Calculated properties

We ran Boltzmann transport at a constant relaxation time (r2SCAN's bands fitted to HSE06's, with spin-orbit coupling) on cinnabar CdTe (P3221) and found that its doping-optimized n-type power factor at 600 K for a 10 fs scattering time is 3.1 μW/(cm K²), its maximum n-type power factor along the best axis at 600 K (τ = 10 fs) is 3.4 μW/(cm K²), its p-type power factor maximised over carrier concentration at 600 K for a 10 fs scattering time is 18.5 μW/(cm K²), its peak thermoelectric power factor (PF) for holes along the most favourable axis at 600 K with a constant relaxation time of 10 fs is 33.0 μW/(cm K²), its conductivity mass for p-type doping of 10²¹ cm⁻³ at 600 K is 0.70 m_e and its Seebeck coefficient at 600 K and a hole concentration of 10²¹ cm⁻³ in the constant relaxation time approximation is 40 uV/K.